Computed values

According to r2SCAN, Ru2CuAl3 in Cmmm has an interband ε2 (3 eV) of 11 and an interband ε2 (5 eV) of 7.3.
At the r²SCAN+rVV10 level, Ba2GeBi5 in I4mm shows an interband ε2 (3 eV) of 11 and an interband ε2 (5 eV) of 5.9.
According to r2SCAN, Sr2Ni2Zn3 in #12 has an interband ε2 (0.5 eV) of 83, an interband ε2 (0.75 eV) of 59, an interband ε2 (1 eV) of 31, an interband ε2 (1.25 eV) of 19, an interband ε2 (1.5 eV) of 14 and an interband ε2 (2 eV) of 12.
According to r²SCAN+rVV10, SrCuSb2 in P4/nmm has an interband ε2 (3 eV) of 7.7 and an interband ε2 (5 eV) of 8.0.
According to r2SCAN, SrLaCuGe3 in #69 has an interband ε2 (0.5 eV) of 9.0, an interband ε2 (0.75 eV) of 17, an interband ε2 (1 eV) of 16, an interband ε2 (1.25 eV) of 19, an interband ε2 (1.5 eV) of 18 and an interband ε2 (2 eV) of 16.
According to r2SCAN, LiPdCd2 in Fm-3m has an interband ε2 (3 eV) of 7.0 and an interband ε2 (5 eV) of 2.6.
According to r2SCAN, CaCuAg in P21/c has an interband ε2 (3 eV) of 5.6 and an interband ε2 (5 eV) of 3.3.
According to r2SCAN, Mg2RhGa6 in #164 has an interband ε2 (3 eV) of 19 and an interband ε2 (5 eV) of 6.4.
At the r2SCAN level, Mn2WGe in I4/mmm shows an interband ε2 (0.5 eV) of 58, an interband ε2 (0.75 eV) of 47, an interband ε2 (1 eV) of 47, an interband ε2 (1.25 eV) of 41, an interband ε2 (1.5 eV) of 31 and an interband ε2 (2 eV) of 28.
At the r2SCAN level, LaIrGe in #198 shows an interband ε2 (0.5 eV) of 21, an interband ε2 (0.75 eV) of 23, an interband ε2 (1 eV) of 22, an interband ε2 (1.25 eV) of 27, an interband ε2 (1.5 eV) of 28 and an interband ε2 (2 eV) of 20.
According to r2SCAN, HfAuZn2 in #63 has an interband ε2 (0.5 eV) of 39, an interband ε2 (0.75 eV) of 35, an interband ε2 (1 eV) of 32, an interband ε2 (1.25 eV) of 33, an interband ε2 (1.5 eV) of 29 and an interband ε2 (2 eV) of 20.
According to r2SCAN, NiRhAu2 in #99 has an interband ε2 (0.5 eV) of 98, an interband ε2 (0.75 eV) of 60, an interband ε2 (1 eV) of 58, an interband ε2 (1.25 eV) of 38, an interband ε2 (1.5 eV) of 34 and an interband ε2 (2 eV) of 22.